Calculated properties

formula	symmetry	system	functional	remark	result
CsCuPSe3	P21/c, monoclinic	-	r2SCAN+rVV10	-	normalized first moment of the occupied Se 4p projected density of states about the VBM -2.80 eV
VNi9Sn2	P4/mmm, tetragonal	-	DFT (r2SCAN)	-	formation enthalpy -0.16 eV per atom
Ba2MgBi2	Ibam, orthorhombic	-	r2SCAN + SOC	The undoped crystal's own electrons and holes change the coefficient by 10 μV/K or more up to 10¹⁸ per cm³ at 600 K and up to 10¹⁹ at 900 K, and the second set's often at heavier doping and lower temperature too. Those values hang on the gap, and on giving electrons and holes the same relaxation time. r2SCAN usually makes a gap too narrow. HSE06 gives these bands a gap of 0.51 eV	intrinsic c-axis conductivity normalised by the relaxation time τ at room temperature 0.00069 ×10¹⁸ per Ω m s; intrinsic c-axis conductivity normalised by the relaxation time τ at 600 K 0.096 ×10¹⁸ per Ω m s; intrinsic c-axis conductivity normalised by the relaxation time τ at 900 K 0.68 ×10¹⁸ per Ω m s
Cs2Gd2TeS3	P3m1, trigonal	-	r2SCAN+rVV10	-	conduction-band density-of-states effective mass 1.0 m₀; CB effective density of states at room temperature 2.6e+19 per cm³; splitting between the lowest CB and the next like-spin CB 0.01 eV; hole effective mass mh* 0.86 m₀; valence-band density-of-states effective mass 1.9 m₀; valence-band effective DOS at room temperature 6.5e+19 per cm³
Mg3HfCu8	P3m1, trigonal	H_i defect	revTPSS	-	net cell magnetic moment change ΔM for one added H atom 0.00 μ_B
Cs2Zn5(HPO4)6·4H2O	P-1	-	r2SCAN+rVV10	-	calculated direct band gap 5.03 eV
Ni5GaSe2	I4/mmm, tetragonal	2D sheet, 2 layers	MS0	-	mean density of states in a window of roughly ±0.2 eV centred on EF 0.468 states/eV per atom
In6TeO12	R-3, rhombohedral	at 600 K	DFT (r2SCAN)	-	lattice thermal conductivity along the a axis 2.2 W/(m·K); lattice thermal conductivity along the b axis 2.2 W/(m·K); κph ∥ c 3.0 W/(m·K)
NbIrSi	P21/m	-	DFT (r2SCAN)	-	interband contribution to ε2 at 0.5 eV 39; interband contribution to ε2 at 0.75 eV 27; interband contribution to ε2 at 1 eV 26; interband contribution to ε2 at 1.25 eV 27; interband contribution to ε2 at 1.5 eV 32; interband contribution to ε2 at 2 eV 30
CuCdPu2O8	Cmmm, orthorhombic	-	r2SCAN shifted to the HSE06 gap	-	calculated E_onset − Eg 0.08 eV; E_onset (direct absorption, α = 10/μm) 2.58 eV; coefficient of direct absorption for 589 nm light 0.00 per μm; ideal PCE at 0.5 μm absorber thickness (direct transitions only) 15.9 %
Cu(001) on MoC(10−10) (tungsten carbide structure)	-	-	r2SCAN+rVV10	-	separation work 3.64 J/m^2; work of adhesion (capped at twice the metal surface energy) 3.64 J/m^2; Young's contact angle 36.6 °; vertical distance across the interface 1.61 angstrom
wurtzite cadmium telluride	P63mc, hexagonal	F_Te defect, in the growth that favours it most	r2SCAN+rVV10 with HSE06 band edges	-	formation energy (EF = Eg/2) 1.38 eV
delafossite YbAgO2	-	at 300 K	DFT (r2SCAN)	-	phonon thermal conductivity 14 W/(m·K); κL (isotopically pure) 15 W/(m·K); lattice thermal conductivity of a polycrystal with 100 nm grains 8.2 W/(m·K); phonon thermal diffusivity 6.6 mm²/s; ρc_v 2.20 MJ/(m³ K); heat-capacity-weighted anharmonic phonon linewidth as a percentage of frequency 2.1
Pn-3m SiC2N4(110) on Cc Cu2GeSe3(010)	-	-	r2SCAN+rVV10	-	ideal work of separation (W_sep) 0.276 J/m^2; shortest interatomic distance across the interface 1.88 angstrom; potential step due to the interface dipole 0.438 eV
ZrTi3Mo2Fe12	P-62m	double counting: fixed, bands: pbesol, kelvin: 600	PBEsol+DMFT at 600 K with a fixed double counting	-	magnetic-ion share of the DMFT DOS at the gap edge where that share is smaller (0 if gapless or if a wide band sets the gap) 0.00 %
Pnma SrCaGe(001) on C2/c Nb2O5(100)	-	-	r2SCAN+rVV10 with HSE06 band edges	-	valence band step from Nb2O5 to SrCaGe 3.63 eV; conduction band step from Nb2O5 to SrCaGe 0.38 eV
Sr2AgGe2Si	Fmmm, orthorhombic	-	DFT (r2SCAN)	-	rigidity modulus 41.9 GPa; E-modulus 101 GPa; negative ratio of transverse to axial strain 0.20; density ρ 5.10 g cm⁻³; hydrostatic bulk modulus 54.3 GPa; universal anisotropy index (5G_V/GR + KV/KR − 6) 0.50
Ca2ZnAl	Amm2	-	DFT (r2SCAN)	-	real part of the dielectric constant at a wavelength of 633 nm -8.0; imaginary part of the dielectric function at 633 nm 9.9
Ta3Cr8In	P3m1, trigonal	-	DFT (r2SCAN)	-	tantalum 5d density of states at the Fermi energy per eV per tantalum atom 0.30; chromium 3d density of states at the Fermi energy per eV per chromium atom 0.64; indium 5s density of states at the Fermi energy per eV per indium atom 0.018; indium 5p density of states at the Fermi energy per eV per indium atom 0.064
NbRh2	I4/mmm, tetragonal	-	RPA@r2SCAN	-	formation enthalpy -0.29 eV per atom
Sr2NiAgAs4	Amm2, orthorhombic	-	DFT (r2SCAN)	-	width of the hyperbolic frequency range 0.44 eV; mean interband ε″ (800–2500 nm) 20
Na2SrPbF6	R3, rhombohedral	-	r2SCAN + SOC	-	valence-band spin splitting Δv 2 meV; conduction band spin-splitting energy 19 meV; linear spin-splitting coefficient of the conduction band 0.22 eV Å
GaAl3As4	P-43m, cubic	-	DFT (r2SCAN)	-	max. thickness-shear k² 0.2 %; maximum e31,f 0.11 C m⁻²; maximum energy harvesting figure of merit 0.1 GPa
CaPb/amorphous HfO2 interface	-	-	r2SCAN with HSE06 band edges	a learned potential made the glass; doubtful	barrier height ΦBp 4.57 eV